Calculated properties

Crystal & Symmetry & Theory & Remark & Result \\
\hline
hexagonal ZrN & P$\bar{6}$2m, #189 & MACE-MPA-0 (machine-learned potential) & - & conventional cell volume (Z = 3) 79.64 Å³ \\
hexagonal CoV & P6$_{3}$/mmc, #194 & r2SCAN meta-GGA & doubtful & unit cell volume (Z = 6) 140.8 Å³ \\
rhombohedral Hf$_{14}$Sn & R$\bar{3}$, #148 & r2SCAN meta-GGA & - & cell volume V (hexagonal axes, 45 atoms) 1004 Å³ \\
perovskite YbFeO$_{3}$ & - & RPBE & - & volume of the unit cell 230.2 Å³; number of formula units Z 4 \\